First-principles data

## AsGeLa4Se2 in No. 65
r2SCAN results
conventional cell volume (16 atoms): 470.3 Å³